First-principles data

Calculations on tetragonal Ca$_{2}$Ni$_{4}$ZnSb$_{3}$ (space group P$\bar{4}$m2) with DFT (r2SCAN) yield a Fermi-level DOS projected onto Ca 3d orbitals (per eV per Ca atom) of 0.38, a Fermi-level DOS projected onto Ni 3d orbitals (per eV per Ni atom) of 0.57, a Fermi-level DOS projected onto Zn 3d orbitals (per eV per Zn atom) of 0.007, a Fermi-level DOS projected onto Sb 5s orbitals (per eV per Sb atom) of 0.025 and a Fermi-level DOS projected onto Sb 5p orbitals (per eV per Sb atom) of 0.37.

Calculations on Zr3Cu2Al7 (space group R-3m) with DFT (r2SCAN) yield a Fermi-level DOS projected onto Zr 4d orbitals (per eV per Zr atom) of 0.81, a Fermi-level DOS projected onto Cu 3d orbitals (per eV per Cu atom) of 0.070 and a Fermi-level DOS projected onto Al 3p orbitals (per eV per Al atom) of 0.086.

With DFT (r2SCAN), we obtain for monoclinic Y$_{3}$In$_{2}$Ga$_{2}$ (space group C2/m) a Fermi-level DOS projected onto Y 4d orbitals (per eV per Y atom) of 1.00, a Fermi-level DOS projected onto In 5s orbitals (per eV per In atom) of 0.017, a Fermi-level DOS projected onto In 5p orbitals (per eV per In atom) of 0.32, a Fermi-level DOS projected onto Ga 4s orbitals (per eV per Ga atom) of 0.028 and a Fermi-level DOS projected onto Ga 4p orbitals (per eV per Ga atom) of 0.24.

Calculations on orthorhombic KNiPu$_{2}$S$_{4}$ (space group Cmcm) with DFT (r2SCAN) yield a Fermi-level DOS projected onto Ni 3d orbitals (per eV per Ni atom) of 1.14, a Fermi-level DOS projected onto Pu 6d orbitals (per eV per Pu atom) of 0.098, a Fermi-level DOS projected onto Pu 5f orbitals (per eV per Pu atom) of 0.52 and a Fermi-level DOS projected onto S 3p orbitals (per eV per S atom) of 0.065.